Task: estimate the r2SCAN+rVV10 result for Hf₂TiO₆ in P4₂/mnm, #136.
Answer: cell volume 211.1 Å³, number of atoms in the cell 18 and volume per atom 11.73 Å³

Q: What does GGA-PBE give for HgMg₇S₆Se₂ in Cm, #8?
A: The unit cell volume (32 atoms) is 782.6 Å³ and the volume per atom is 24.45 Å³.

Task: estimate the r²SCAN result for RhPdAs in P4/nmm, #129.
Answer: conventional cell volume 93.23 Å³ and number of atoms in the cell 6

Task: estimate the GGA-PBEsol result for TmIn3 in Pm-3m.
Answer: volume of the unit cell 93.08 Å³, number of formula units Z 1 and volume per atom 23.27 Å³

Task: estimate the GGA-PBEsol result for Ga₃Al₅N₇Sb in P3m1, #156.
Answer: unit cell volume 201.4 Å³ and number of atoms in the cell 16

Q: What does GFN1-xTB (tight binding) give for MoIr₉ in P6̄m2, #187?
A: The unit cell volume (Z = 1) is 156.7 Å³ and the volume per atom is 15.67 Å³.

Q: What does r2SCAN+rVV10 give for KLiHgTe2 in I-4m2?
A: The unit cell volume is 304.1 Å³ and the number of formula units Z is 2.

Task: estimate the r²SCAN result for VZrC2 in P4/mmm.
Answer: cell volume V 44.48 Å³ and number of formula units Z 1